[DFT (r2SCAN)] tetragonal CaNiRh2B (space group P4/mmm, #123): unscreened free-electron (Drude) plasma energy = 3.75 eV, lowest of the three principal unscreened plasma energies = 3.35 eV, energy of the lowest plasmon mode = 14.07 eV, fraction of incident sunlight absorbed by an opaque specimen = 43 %, visible light transmittance of a 10 nm film = 18 %, spectral width of the indefinite-permittivity range = 0.00 eV
[DFT (r2SCAN)] cubic La4RhAl12 (space group Im-3m, #229): unscreened free-electron (Drude) plasma energy = 3.35 eV, energy of the lowest plasmon mode = 14.09 eV, negative of the ratio of the real to the imaginary part of the permittivity at 633 nm = 0.02, fraction of incident sunlight absorbed by an opaque specimen = 39 %, visible light transmittance of a 10 nm film = 17 %, mean ε2 over 800–2500 nm (interband only, no Drude term) = 40
[DFT (r2SCAN)] Y2GeSi (space group Pmc21): unscreened free-electron (Drude) plasma energy = 3.63 eV, lowest of the three principal unscreened plasma energies = 2.25 eV, energy of the lowest plasmon mode = 14.94 eV, fraction of incident sunlight absorbed by an opaque specimen = 52 %, visible light transmittance of a 10 nm film = 30 %, spectral width of the indefinite-permittivity range = 0.23 eV
[r2SCAN+rVV10] tetragonal La4Cu3Bi8 (space group P-4m2, #115): unscreened free-electron (Drude) plasma energy = 4.24 eV, lowest of the three principal unscreened plasma energies = 1.32 eV, energy of the lowest plasmon mode = 12.83 eV, fraction of incident sunlight absorbed by an opaque specimen = 45 %, visible light transmittance of a 10 nm film = 28 %, spectral width of the indefinite-permittivity range = 0.00 eV